Calculations on rhombohedral NaOH (sodium hydroxide) (space group No. 160) with r²SCAN yield a unit-cell volume (hexagonal axes, 9 atoms) of 102.4 Å³.